Simulation summary

[PBEsol] CrCuTe4 in P2/m, -3% biaxial strain in the (100) plane: frequency of the lowest Γ-point optical mode (negative values denote imaginary frequencies) = 54.78 cm-1